First-principles data

Crystal  Space group  Case  Method  Remark  Formation energy [eV per atom]
GaSCl  Amm2  -  SevenNet-0+D3(BJ) (machine-learned potential)  doubtful: it relaxed to a cell whose proportions differ from the given one's by over 8%  -0.87
ZrTiBi  P4/nmm  -  DFT (r2SCAN)  -  -0.36
GaIn5P6  C2  -  SevenNet-0 (machine-learned potential)  -  -0.24
Mo3W2S4Se6  Cm  freestanding sheet, number of layers: 1  rVV10  -  -0.61
PdSn  P6/mmm  -  DFT (r2SCAN)  -  -0.38
V3HfS5Te3  P3m1  -  MACE-MPA-0 (machine-learned potential)  doubtful: it includes the strain energy of another functional's geometry  -0.71
AlGaMg14  P-6m2  -  DFT (r2SCAN)  -  -0.01
Zn4MgSe5  I-4  -  DFT (r2SCAN)  -  -0.97
TaWGe2Si2  Amm2  -  DFT (r2SCAN)  -  -0.15
Pb3TlS4  Pmmm  -  r2SCAN+rVV10  -  -0.56
V3In2Cl8  R-3m  -  r2SCAN+rVV10  -  -1.49
Bi4Au5Pd  I4  -  DFT (r2SCAN)  -  -0.03
Hf3C2N  P-3m1  -  DFT (PBEsol)  doubtful: two programs disagree under PBEsol  -1.35
CaKH3  Pnma  -  DFT (r2SCAN)  -  -0.49
SrAu10Ge2  Fmmm  -  DFT (r2SCAN)  -  -0.13
Sn4In3MgSr2  P-4m2  -  DFT (r2SCAN)  -  -0.34
Cu5Si2  Cmcm  -  DFT (r2SCAN)  -  0.04
V3ScB8  P6/mmm  -  DFT (r2SCAN)  -  -0.83
Cd2PbZnSe4  I-42m  -  PET-OMAD-S+D3(BJ) (machine-learned potential)  -  -0.41
LiAlB2O5  C2/c  -  DFT (r2SCAN)  -  -2.78
BiMg3As2P  P6_3/mmc  -  r2SCAN+rVV10  -  -0.50
Rb2TlFeO4  I-4  -  r2SCAN+U  -  -1.44
VP2  C2/m  -  DFT (r2SCAN)  -  -0.66
Cu2HOCl  P4mm  -  HSE06+D3(BJ)  -  -0.53